First-principles data

Boltzmann equation in PET-MAD, on a structure that the potential relaxed and DFT didn't gives MgNb<sub>6</sub>O<sub>16</sub> in P1 (temperature: 300) a mean LTC at 300 K (phonon Boltzmann equation, machine-learned force field) of 3.83 W/(m·K), a κ<sub>L</sub> along the highest-κ<sub>L</sub> direction (BTE, MLIP, 300 K) of 4.47 W/(m·K), a lowest directional lattice thermal conductivity at 300 K from the Boltzmann transport equation with a machine-learning interatomic potential of 3.26 W/(m·K), a κ<sub>ph</sub> anisotropy ratio (max/min, 300 K, MLFF + BTE) of 1.37, a mean phonon thermal conductivity κ<sub>ph</sub> at 300 K for isotopically pure material (Boltzmann transport, machine-learned force field) of 3.83 W/(m·K) and an average phonon linewidth-to-frequency ratio at 300 K from the Boltzmann transport equation with a machine-learned interatomic potential of 2.59 %. r²SCAN predicts that NaAuO in I4/mmm has an energy above the hull (EAH) of 3 meV/atom, an atomization energy per atom of 3.38 eV atom⁻¹, a mass per unit volume of 7.75 g/cc and a DFT+SOC formation energy of -0.929 eV atom⁻¹. r²SCAN+rVV10 gives Pmmn Cu3Al(001) on P-3m1 Sc2C(01-11) a work of interfacial separation of 2.52 J m⁻², a shortest interfacial contact distance of 2.05 angstrom and a contact potential difference (CPD) of 1.67 eV. r²SCAN+rVV10 predicts that KBaHfWO<sub>6</sub> in F-43m has a mass per unit volume of 7.94 g/cc, a signed distance to the hull of all other phases (positive above) of 34 meV/atom, an atomization energy per atom of 6.56 eV atom⁻¹ and an electronic density of states at the Fermi level N(E<sub>F</sub>) of 0.22 per eV per atom. r²SCAN gives Fe-Co-B-P glass (28 at.% Co, 26 at.% B and 17 at.% P, balance Fe) (remark: a learned potential made the glass) a harmonic c<sub>V</sub> at 100 K of 0.225 J g⁻¹ K⁻¹, a harmonic c<sub>V</sub> at 150 K of 0.339 J g⁻¹ K⁻¹, a harmonic c<sub>V</sub> at 200 K of 0.415 J g⁻¹ K⁻¹, a harmonic c<sub>V</sub> at 250 K of 0.466 J g⁻¹ K⁻¹, a harmonic c<sub>V</sub> at 300 K of 0.500 J g⁻¹ K⁻¹ and a harmonic c<sub>V</sub> at 400 K of 0.542 J g⁻¹ K⁻¹. r²SCAN gives BaPdZn in P63/mmc a bulk modulus B of 48 GPa. r²SCAN+rVV10 predicts that BaO(100) with a Ta<sub>2</sub>Se<sub>3</sub>(10-1) overlayer (remark: this method failed a lab check: work of separation) has a work of interfacial separation of 0.423 J m⁻². r²SCAN gives NaPr(SeO<sub>4</sub>)<sub>2</sub> in P-1 a C<sub>24</sub> of -3.3 GPa, a C<sub>25</sub> of -0.2 GPa, a C<sub>26</sub> of 7.5 GPa, a C<sub>34</sub> of -6.3 GPa, a C<sub>35</sub> of 6.2 GPa and a C<sub>36</sub> of 10.0 GPa. r²SCAN gives KAg<sub>2</sub>YF<sub>6</sub> in R3 an E<sub>f</sub> of -2.79 eV atom⁻¹. r²SCAN+rVV10 predicts that C3H3N7O3 in P-1 has a C 2p orbital occupancy per atom of 2.3, a centroid of the occupied C 2p PDOS (E<sub>VBM</sub> = 0) of -5.73 eV, a H 1s orbital occupancy per atom of 0.6, a centroid of the occupied H 1s PDOS (E<sub>VBM</sub> = 0) of -6.27 eV, an O 2p orbital occupancy per atom of 4.2 and a centroid of the occupied O 2p PDOS (E<sub>VBM</sub> = 0) of -4.25 eV. r²SCAN gives Ba<sub>2</sub>InReO<sub>6</sub> in Fm-3m a B/G of 2.63, a longitudinal speed of sound of 5.51 km/s, a shear wave velocity of 2.77 km/s, an average speed of sound of 3.11 km/s, a Debye temperature of 384 K and a minimal lattice thermal conductivity (k<sub>min</sub>) of 1.1 W/(m·K). HSE predicts that LuPa2O6 in Immm has a computed single-spin-channel band gap of 5.26 eV. r²SCAN+rVV10 predicts that Ca<sub>3</sub>AgSn<sub>3</sub>Bi<sub>2</sub> in P-62m has a DOS at the Fermi level of 0.44 per eV per atom. r²SCAN gives Sr2Zn2O2SeS in P3m1 a frequency of the most intense Raman mode of 77 1/cm, a percentage of the total Raman spectral area in the strongest line of 25, an absolute Raman scattering efficiency of the strongest line of 69 ×10⁻⁹ per cm per sr, a Raman scattering efficiency dS/dΩ summed over all modes of 280 ×10⁻⁹ per cm per sr and a directionally averaged high-frequency permittivity of 4.60. r²SCAN+rVV10 predicts that LaAuS2 in P21/m has a volume per atom of 27.6 Å³ per atom. SCAN+rVV10 predicts that CuAu-I ordered InGaAs<sub>2</sub> (+2% strain applied along the [001] axis) has a strain energy E<sub>s</sub> of 2.586 meV/atom and a σ<sub>uniaxial</sub> (tensile > 0) of 1.250 GPa.